Simulation summary

When a neutral V vacancy in PVS4 (P-1) (36-atom cell, from the pure elements) is calculated with r2SCAN+D3(BJ) (remark: doubtful: it includes the strain energy of another functional's geometry), the E_form is 6.55 eV.
We ran r2SCAN+D3(BJ)-ATM on the neutral N vacancy (6-fold site) in ScZr6N8 (Fm-3m) (supercell size: 30 atoms, reference: pure elements) and found that its E_form is 4.49 eV.
When the neutral Se vacancy (site 4 of 4) in HfPt3Se8 (P-3m1) (supercell size: 36 atoms, reference: pure elements) is calculated with r2SCAN+D3(BJ), the E_form is 2.10 eV.
When the neutral Co vacancy (site 1 of 2) in NbW2MoCo8 (P-4m2) (supercell size: 24 atoms, reference: pure elements) is calculated with PET-OMat-S (machine-learned potential), the E_form is 1.36 eV.
When the neutral Y vacancy in Y2Ir2O7 (Fd-3m) (Y-rich growth conditions) is calculated with DFT (r2SCAN), the E_form is 9.00 eV.
We ran optB88-vdW on a neutral S vacancy (site 4 of 6) in Hf3Zr2S6Te4 (P1) (30-atom cell, from the pure elements) (remark: doubtful: it includes the strain energy of another functional's geometry) and found that its E_form is 4.06 eV.
When a neutral Co-on-Re antisite in Ba2CoReO6 (Fm-3m) (40-atom cell, from the pure elements) is calculated with DFT-PBEsol (remark: not the ground state; doubtful), the E_form is 3.04 eV.
When the neutral Zn vacancy in ZnSe (Zn-rich growth conditions) is calculated with DFT (r2SCAN), the E_form is 3.74 eV.
When neutral interstitial Hf in HfPdIn2 (P4/mmm) (supercell size: 32 atoms, reference: pure elements) is calculated with DFT-PBEsol, the E_form is 4.19 eV.
When a neutral N vacancy in TiVRe10N6 (P3m1) (N-rich) is calculated with DFT (r2SCAN), the E_form is 0.41 eV.
We ran r2SCAN+U on the neutral P vacancy in BaCo(PO4)2 (C2/m) (P-rich growth conditions) and found that its E_form is 8.86 eV.
When the neutral O vacancy in ZnInGaO4 (R3m) (3a site (0, 0, 0.36), O-rich conditions) is calculated with DFT (r2SCAN), the E_form is 4.51 eV.
When the neutral O vacancy in Ni10SnGeO8(BO3)4 (P21/m) (O-rich growth conditions) is calculated with r2SCAN+U, the E_form is 4.46 eV.
We ran DFT-PBEsol on the neutral Co vacancy (next to 4 Ag, 6 Co and 2 Ni) in Co4Ni3Ag (P2/m) (supercell size: 32 atoms, reference: pure elements) and found that its E_form is 0.86 eV.
When a neutral Zr-on-Hf antisite (site 2 of 3) in Hf3ZrC2Sn2 (P3m1) (32-atom cell, from the pure elements) is calculated with DFT-PBEsol, the E_form is -0.10 eV.
We ran DFT (r2SCAN) on the neutral Fe vacancy in Fe2NiAl3 (Pmmm) (Fe-rich growth conditions) and found that its E_form is 0.74 eV.
When a neutral Ag vacancy in Au9Ag2Sn (P4/mmm) (24-atom cell, from the pure elements) is calculated with r2SCAN+SOC, the E_form is 0.67 eV.
When neutral Rh on the Y site in YScRhNi (F-43m) (supercell size: 32 atoms, reference: pure elements) is calculated with MACE-MPA-0 (machine-learned potential), the E_form is 1.29 eV.
When a neutral B interstitial in Sc2AlSi2 (P4/mbm) (30-atom cell, from the pure elements) is calculated with MACE-MPA-0 (machine-learned potential), the E_form is 0.45 eV.
We ran DFT (r2SCAN) on a neutral Ba vacancy in Ba4Zr3TiO12 (I4mm) (Ba-rich) and found that its E_form is 9.25 eV.
We ran DFT (r2SCAN) on the neutral O vacancy in Mg2IrO4 (C2221) (O-rich growth conditions) and found that its E_form is 3.62 eV.
We ran vdW-DF3-opt2 on the neutral As vacancy (site 3 of 4) in In2AlAs2Sb (P1) (supercell size: 24 atoms, reference: pure elements) (remark: doubtful: it includes the strain energy of another functional's geometry) and found that its E_form is 1.70 eV.
We ran hybrid DFT (HSE06) on the neutral O interstitial in PtAu2Cu3 (C2/m) (supercell size: 36 atoms, reference: pure elements) (remark: doubtful: it includes the strain energy of another functional's geometry) and found that its E_form is 1.56 eV.
We ran DFT (r2SCAN) on the neutral Al vacancy in titanite-type CaAlTaO5 (Al-rich growth conditions) and found that its E_form is 11.47 eV.
When a neutral Cs vacancy in CsHgGeSe3 (C2/m) (Cs-rich) is calculated with r2SCAN+rVV10, the E_form is 4.15 eV.
When the neutral Sb vacancy (next to 3 Ga and 1 In) in In2Ga3PSb4 (Cm) (supercell size: 30 atoms, reference: pure elements) is calculated with DFT (LDA) (remark: doubtful: it includes the strain energy of another functional's geometry), the E_form is 2.52 eV.
When the neutral N vacancy in LiTiNO (Pmmn) (supercell size: 32 atoms, reference: pure elements) is calculated with MACE-MPA-0 (machine-learned potential), the E_form is 2.18 eV.
We ran r2SCAN+D4 on a neutral In-on-Te antisite (site 2 of 3) in Ba2InTe4 (P21/m) (28-atom cell, from the pure elements) (remark: doubtful: it includes the strain energy of another functional's geometry) and found that its E_form is 2.15 eV.
We ran DFT (r2SCAN) on the neutral Re vacancy in Rb2ReFCl5 (I4mm) (supercell size: 36 atoms, reference: pure elements) (remark: doubtful: the cell's symmetry or starting geometry may have kept it from a lower structure) and found that its E_form is 7.96 eV.
We ran hybrid DFT (HSE06) on a neutral Cr vacancy (next to 8 Cr) in VCr5 (Cmmm) (24-atom cell, V-rich) (remark: doubtful: it includes the strain energy of another functional's geometry) and found that its E_form is 4.15 eV.
When a neutral Re-on-S antisite (site 4 of 4) in W2VReS8 (Imm2) (24-atom cell, from the pure elements) is calculated with hybrid DFT (HSE06) (remark: doubtful: it includes the strain energy of another functional's geometry), the E_form is 5.45 eV.
When the neutral Ga vacancy (site 2 of 2) in In3Ga2AlP6 (Pm) (supercell size: 24 atoms, reference: pure elements) is calculated with PBEsol+D3(BJ) (remark: doubtful: it includes the strain energy of another functional's geometry), the E_form is 4.57 eV.